Simulation summary

| Formula | Symmetry | System | Method | Remark | Result |
|---|---|---|---|---|---|
| ω-iron | - | - | r²SCAN | - | R(450 nm) 57 %; R(550 nm) 55 %; R(633 nm) 56 %; R(650 nm) 55 % |
| HfZrCuZn | P4mm | - | r²SCAN | - | product of resistivity and electron mean free path along the least favourable axis 21.4 ×10⁻¹⁶ Ω m²; transport spin polarisation -14 % |
| TaFe2 | Fd-3m | (211) surface plane | r²SCAN | - | work function 4.26 eV |
| Ti3S4F | P21/c | - | r²SCAN+rVV10 | - | maximum local magnetic moment 0.74 μB; μ0M 0.00 T; ferromagnetic stabilization energy relative to the lowest competing magnetic order -10 meV per magnetic atom |
| V3BO6 | Pnma | - | r²SCAN+U | - | K0 199 GPa |
| NdCuW2O8 | P-1 | - | r²SCAN | - | bulk-to-shear modulus ratio 2.15; longitudinal sound velocity vL 4.53 km/s; transverse elastic wave velocity vt 2.43 km/s; mean sound speed 2.71 km/s; Debye temperature 338 K; amorphous limit of the lattice thermal conductivity 0.92 W m-1 K-1 |
| Ge4TeSe3 | R3m | - | r²SCAN + SOC | The undoped crystal's own electrons and holes change the coefficient by 10 μV/K or more up to 10¹⁸ per cm³ at 300 K, up to 10¹⁹ at 600 K and up to 10²⁰ at 900 K, and the second set's often at heavier doping and lower temperature too. Those values hang on the gap, and on giving electrons and holes the same relaxation time. r2SCAN usually makes a gap too narrow. HSE06 gives these bands a gap of 0.21 eV | intrinsic Seebeck coefficient at 300 K with DOS scattering -129 uV/K; intrinsic Seebeck coefficient at 600 K with DOS scattering -88 uV/K; intrinsic Seebeck coefficient at 900 K with DOS scattering -68 uV/K |
| MgSeO4 (magnesium selenate) | Cmcm | substitutional chlorine impurity at the oxygen site, site 8f at 0 0.24 0.04 | r²SCAN with HSE06 band edges | - | PL band width W(300 K) for hole capture by the 0 state 0.77 eV |
| NaLuGeO4 | Pnma | - | r²SCAN | - | low-frequency dielectric constant 8.3 |
| CuZnGe2O6 | C2/c | - | r²SCAN shifted to the HSE06 gap | - | E_onset (direct absorption, α = 1/μm) 3.94 eV; calculated excess of the optical onset over the energy gap 0.27 eV; E_onset (direct absorption, α = 10/μm) 4.60 eV; coefficient of direct absorption for 589 nm light 0.00 per μm; maximum theoretical PV efficiency for a 0.5-micrometer-thick absorber (direct absorption only) 0.0 % |
| Nb2N (diniobium nitride) | Pnnm | - | r²SCAN | - | σ_abs/V for a small spherical nanoparticle in water at λ = 400–700 nm 13 μm²/μm³; σ_abs/V for a small spherical nanoparticle in water at λ = 700–1350 nm 5.1 μm²/μm³ |
| Ti3Ni4Bi2Sb2 | I-42m | p-type transport | r²SCAN + SOC | The undoped crystal's own electrons and holes change the coefficient by 10 μV/K or more up to 10¹⁹ per cm³ at 600 K and up to 10²⁰ at 900 K, and the second set's often at heavier doping and lower temperature too. Those values, of which some even have their sign reversed, hang on the gap, and on giving electrons and holes the same relaxation time. HSE06 gives these bands a gap of 0.63 eV | maximum PF/τ at 300 K 8.8 ×10¹⁰ W/(m K² s); maximum PF/τ at 600 K 19 ×10¹⁰ W/(m K² s); maximum PF/τ at 900 K 32 ×10¹⁰ W/(m K² s) |
| Ba2CoSbO6 | I4/mmm | - | r²SCAN+U | - | energy above the ground-state hull 10 meV/atom; mass per unit volume 6.85 g/cm^3; formation enthalpy with spin-orbit coupling -2.254 eV per atom |
| ZrSnSe4 | Imm2 | - | r²SCAN+rVV10 | - | K0 29 GPa |
| Sc2Al2B3N7 | Imm2 | - | r²SCAN | - | mass per unit volume 3.499 g/cm^3; average nearest-neighbor distance 1.780 Å; a-axis length 2.907 Å; cell parameter along the b axis 2.918 Å; cell length c 30.71 Å; average nearest-neighbor distance at the 4-coordinate Sc site 2.036 Å |
| Mo2IrCuAl2 | F222 | - | PBEsol | - | lowest optical phonon frequency at Γ (imaginary shown as negative) 104.3 cm-1; electron-phonon coupling constant λ 0.407; electron mean free path at 300 K 5.026 nm |